{"formula": "Na2Hg", "sg": "I4/mcm", "xc": "MACE-MPA-0 (machine-learned potential)", "unit cell volume [Å³]": 369.1, "number of formula units Z": 4}
{"formula": "NbS8P2", "sg": "Cmce", "xc": "r²SCAN+rVV10", "unit cell volume [Å³]": 2248, "number of formula units Z": 8, "volume per atom [Å³]": 25.55}
{"formula": "InAlN2", "sg": "Cmmm", "xc": "vdW-DF-cx", "unit-cell volume [Å³]": 218.8, "number of formula units Z": 4, "volume per atom [Å³]": 13.67}
{"formula": "ordered Ba0.25Ca0.75Te", "sg": "Cmmm", "xc": "BLYP", "volume of the conventional unit cell (16 atoms) [Å³]": 593.5}
{"formula": "NbW4", "sg": "I4/mmm", "xc": "SevenNet-0 (machine-learned potential)", "unit-cell volume (Z = 2) [Å³]": 166.2, "volume per atom [Å³]": 16.62}
{"formula": "TaW3", "sg": "Fm-3m", "xc": "PET-OMat-S (machine-learned potential)", "volume of the unit cell (16 atoms) [Å³]": 265.3}
{"formula": "Pd2PtGa8", "sg": "C2/m", "xc": "DFT (r2SCAN)", "volume of the conventional unit cell [Å³]": 361.9, "number of formula units Z": 2, "volume per atom [Å³]": 16.45}
{"formula": "Cr3Ni9O16", "sg": "P-4m2", "xc": "PBE+U", "volume of the conventional unit cell [Å³]": 288.1, "number of formula units Z": 1}